Simulation summary

Q: What does a learned potential, quasi-harmonic to first order, on a structure that the potential relaxed and DFT didn't give for PrMgCu2 (space group #194)?
A: The mean linear thermal expansion at 300 K by a learned potential is 15.9 10⁻⁶/K, the mean Grüneisen parameter at 300 K by a learned potential is 1.56, the thermal pressure coefficient at 300 K by a learned potential is 3.16 MPa/K, the thermal expansion along a at 300 K by a learned potential is 20.5 10⁻⁶/K, the thermal expansion along b at 300 K by a learned potential is 20.5 10⁻⁶/K and the thermal expansion along c at 300 K by a learned potential is 6.7 10⁻⁶/K.

Q: What does a learned potential, quasi-harmonic to first order, on a structure that the potential relaxed and DFT didn't give for Na2Mg3C6Cl8 (space group #164)?
A: The mean linear thermal expansion at 300 K by a learned potential is 16.4 10⁻⁶/K, the mean Grüneisen parameter at 300 K by a learned potential is 0.88, the thermal pressure coefficient at 300 K by a learned potential is 1.44 MPa/K, the thermal expansion along a at 300 K by a learned potential is 3.8 10⁻⁶/K, the thermal expansion along b at 300 K by a learned potential is 3.8 10⁻⁶/K and the thermal expansion along c at 300 K by a learned potential is 41.5 10⁻⁶/K.

Q: What does PET-OMAD, quasi-harmonic to first order, on a structure that the potential relaxed and DFT didn't give for YAl (space group #221)?
A: The mean linear thermal expansion at 300 K by a learned potential is 13.3 10⁻⁶/K, the mean linear thermal expansion from 300 to 1000 K by a learned potential is 14.0 10⁻⁶/K, the mean Grüneisen parameter at 300 K by a learned potential is 1.40, the thermal pressure coefficient at 300 K by a learned potential is 2.38 MPa/K, the thermal expansion along a at 300 K by a learned potential is 13.3 10⁻⁶/K and the thermal expansion along b at 300 K by a learned potential is 13.3 10⁻⁶/K.

Task: estimate the a learned potential, quasi-harmonic to first order, on a structure that the potential relaxed and DFT didn't result for Mo3Tl2As3 (space group #187).
Answer: mean linear thermal expansion at 300 K by a learned potential 17.7 10⁻⁶/K, mean Grüneisen parameter at 300 K by a learned potential 1.21, thermal pressure coefficient at 300 K by a learned potential 2.14 MPa/K, thermal expansion along a at 300 K by a learned potential 22.3 10⁻⁶/K, thermal expansion along b at 300 K by a learned potential 22.3 10⁻⁶/K and thermal expansion along c at 300 K by a learned potential 8.5 10⁻⁶/K